Computed values

compound, symmetry, system, theory, remark, result, measured
Sr3(BO3)P, P63/mmc, holes, r²SCAN + SOC, -, thermoelectric power (TEP) at 600 K with doping of 1e+18 per cubic centimetre 738 μV/K; thermoelectric power (TEP) at 600 K with doping of 1e+19 per cubic centimetre 540 μV/K; thermoelectric power (TEP) at 600 K with doping of 1e+20 per cubic centimetre 340 μV/K; thermoelectric power (TEP) at 600 K with doping of 1e+21 per cubic centimetre 137 μV/K, -
monoclinic VAlBe2O6, "C2, #5", "temperature: 300, grain: 20", HSE06, -, "κL along c at room temperature (HSE06, phonon BTE) 19.04 W/(m·K)", -
ZnHfO3, Amm2, -, PBEsol, doubtful: two programs disagree under PBEsol, frequency of the lowest Γ-point optical mode (negative values denote imaginary frequencies) 27.97 1/cm, -
K2NiF4-type TiSr2O4, -, -, r²SCAN, -, E above hull 0.0 meV per atom; atomization energy per atom 6.15 eV per atom; density 5.01 g/cm^3, density 4.7 g/cm³
triclinic Fe9Mn3C4, "P1, #1", -, r²SCAN, -, net magnetic moment μ 1.84 μ_B/atom, -
trigonal Zr3Se4Te2, "P-3m1, #164", -, rev-vdW-DF2, without LO-TO splitting, highest Γ-point phonon frequency 247 1/cm, -
amorphous Si4N2O5, -, antisite O on the N site, HSE06, this method failed its lab check in oxides; a learned potential made the glass; HSE06 spreads holes too much in silica, site-to-site spread (1σ) of the (+1/0) transition level above the valence band maximum 0.42 eV; site-to-site spread (1σ) of the (0/-1) transition level above the valence band maximum 0.64 eV, -
rhombohedral Ga3In2P4Sb, "R3m, #160", -, mBEEF, doubtful: it includes the strain energy of another functional's geometry, heat of formation -0.29 eV per atom, -
orthorhombic NbSrO3, "Imma, #74", -, r²SCAN, -, unscreened Drude plasma energy 4.69 eV; lowest bulk plasmon energy 2.22 eV; photon-energy span of the clear window above the plasmon 2.75 eV; localised surface plasmon Q factor (−ε1/ε2) for 633 nm light 3.2; solar absorptivity of the opaque material 37 %; luminous transmittance of a 10 nm thick film 96 %, -
tetragonal PbBrF, "P4/nmm, #129", -, r²SCAN, -, zz component of the F electric-field-gradient tensor in its principal axis system -0.28 ×10²¹ V/m²; EFG asymmetry parameter η at the F site 0.00, -
tetragonal AlZnY2C, "P4/mmm, #123", -, PET-OMat-S (machine-learned potential), without LO-TO splitting, highest Γ-point phonon frequency 822 1/cm, -
tetragonal GaHf4ScSb2, "I4/mcm, #140", -, r²SCAN+rVV10, -, site magnetic moment (max.) 0.21 Bohr magnetons; magnetisation μ0M 0.02 T; magnitude of the spin polarisation of the Fermi-level density of states 12 %; FM stabilisation energy against the most favourable competing order 25 meV per magnetic atom, -
tetragonal AlGa3Pt4Sr2, "P-4m2, #115", "(001) face, top layer Ga, then 2 Pt and, on the other side, top layer Sr, then Pt", r²SCAN, -, average surface energy of the two slab faces 1.07 J/m2; isotropic part of the mean tensile surface stress 1.1 N/m, -
orthorhombic GaZn2Y2, "Cmmm, #65", -, r²SCAN, -, reflectance at 450 nm 48 %; reflectance at 550 nm 44 %; reflectance at 633 nm 46 %; reflectance at 650 nm 48 %, -
Ta(110) on Ta2O5(100) (B-type pentoxide structure), -, -, r²SCAN+rVV10, this method failed a lab check: a work of adhesion's change between two substrates, ideal work of separation 2.47 J/m2; adhesion work (no more than twice the surface energy of the metal) 2.47 J/m2; equilibrium wetting angle θeq 98 degrees, -
BaAgSb(0001) on top of SrF2(111), -, -, r²SCAN+rVV10 with HSE06 band edges, -, VBM of BaAgSb relative to SrF2 8.48 eV; CBM of BaAgSb relative to SrF2 -0.241 eV, -
monoclinic Dy2SmNa3Se6, "C2/m, #12", -, HSE06, 4f levels left out, calculated electronic band gap 2.58 eV, -
La6In5Sb, Immm, 121Sb Mössbauer spectrum, r²SCAN, -, "δIS (Sb, rel. to InSb) 0.74 mm/s; Sb quadrupole coupling constant 3.45 mm/s; zz component of the Sb electric-field-gradient tensor in its principal axis system -7.87 ×10²¹ V/m²; EFG asymmetry parameter η at the Sb site 0.12", -
orthorhombic Ni3Cs2Te4, "Fmmm, #69", -, r²SCAN+rVV10, -, E above hull 26 meV per atom; atomization energy per atom 3.48 eV per atom; density 5.75 g/cm^3; DFT+SOC formation energy -0.551 eV per atom, -
orthorhombic PdGeS, "Pca21, #29", valence-band holes, HSE06 + SOC, -, thermoelectric power (TEP) at 900 K with doping of 1e+18 per cubic centimetre -108 μV/K; thermoelectric power (TEP) at 900 K with doping of 1e+19 per cubic centimetre 189 μV/K; thermoelectric power (TEP) at 900 K with doping of 1e+20 per cubic centimetre 285 μV/K; thermoelectric power (TEP) at 900 K with doping of 1e+21 per cubic centimetre 138 μV/K, -
HgSiSe, Pmn21, -, HSE06, doubtful: it relaxed to a cell whose proportions differ from the given one's by over 8%, frequency of the lowest Γ-point optical mode (negative values denote imaginary frequencies) 19.52 1/cm, -
orthorhombic MgCuK2Br5, "Cmc21, #36", -, r²SCAN+rVV10, -, heat of formation -1.52 eV per atom, -
monoclinic Au2BaGeSe2S2, "C2, #5", -, r²SCAN+rVV10, -, C46 -5.7 GPa, -
orthorhombic Sn2Pt2VY, "Pmn21, #31", -, r²SCAN, -, bulk modulus B 125 GPa, -
AgCuCdGeSeS3, P1, -, r²SCAN, -, mean nearest-neighbour (NN) distance of sulfur for a coordination number of 4 2.409 Å, -
orthorhombic CdHg3Te4, "Pmn21, #31", valence-band holes, r²SCAN + SOC, "The undoped crystal's own electrons and holes change the coefficient by 10 μV/K or more up to 10¹⁹ per cm³ at 300 K, up to 10¹⁹ at 600 K and up to 10²⁰ at 900 K, and the second set's often at heavier doping and lower temperature too. Those values, of which some even have their sign reversed, hang on the gap, and on giving electrons and holes the same relaxation time. r2SCAN can close a real gap", thermoelectric power (TEP) at room temperature with doping of 1e+18 per cubic centimetre -43 μV/K; thermoelectric power (TEP) at room temperature with doping of 1e+19 per cubic centimetre 157 μV/K; thermoelectric power (TEP) at room temperature with doping of 1e+20 per cubic centimetre 96 μV/K; thermoelectric power (TEP) at room temperature with doping of 1e+21 per cubic centimetre 22 μV/K, -
tetragonal Cu4Hg, "I4/m, #87", -, SG4, -, density of states within about 0.2 eV of the Fermi energy 0.286 states/eV per atom, -
"crystalline Zr3MoN4 electrode on amorphous ZrO2, interfacial oxygen 4.5 nm⁻²", -, -, r²SCAN, a learned potential made the glass; this method failed its lab check, metal gate effective work function 4.204 eV, -
Zn0.25Cd0.75Te/CdTe on Hg0.4375Mg0.5625Te(110), -, -, HSE06 + SOC, -, CBM of CdTe relative to Zn0.25Cd0.75Te -0.017 eV; VBM of Zn0.25Cd0.75Te relative to CdTe 0.000 eV; calculated band gap Eg of Zn0.25Cd0.75Te 1.282 eV; calculated band gap Eg of CdTe 1.266 eV, -
cubic PtMgZnSb, "F-43m, #216", -, N12, -, frequency of the lowest Γ-point optical mode (negative values denote imaginary frequencies) 62.53 1/cm, -
rhombohedral ZnZrS3O12, "R3c, #161", "(11-20) face, top layer 4 O, then S and S, from the bulk band edges", r²SCAN, -, surface ionization potential (IP) 9.77 eV, -
orthorhombic BaGeOF4, "Pbcm, #57", Sb on the Ge site, r²SCAN with HSE06 band edges, -, trap level Et − Ev (−/+) 3.98 eV; trap depth Ec − Et (−/+) 2.30 eV, -